orthorhombic MgRuO<sub>4</sub> (space group Pnc2) / PBEsol+DMFT / electronic heat capacity coefficient γ: 10.410 mJ/(mol K²)
tetragonal V<sub>4</sub>Al<sub>5</sub> (space group I4/mmm) / PBEsol+DMFT / electronic heat capacity coefficient γ: 17.856 mJ/(mol K²)
tetragonal ordered Mg<sub>0.5</sub>Zn<sub>0.5</sub>Se (space group I-42d) / r2SCAN+rVV10 / isochoric heat capacity (50 K): 15.2 J/(mol K) / isochoric heat capacity (100 K): 30.4 J/(mol K) / isochoric heat capacity (200 K): 42.8 J/(mol K) / isochoric heat capacity (298 K): 46.4 J/(mol K) / isochoric heat capacity (600 K): 49.0 J/(mol K) / isochoric heat capacity (1000 K): 49.6 J/(mol K)
monoclinic La<sub>3</sub>Ni (space group P2<sub>1</sub>/m) / DFT (r2SCAN) / energy above hull: 28 meV/atom / cohesive energy: 4.25 eV/atom / states at Fermi level: 1.11 per eV per atom / unenhanced Sommerfeld coefficient: 10.52 mJ/(mol K²) / density: 6.36 g/cm³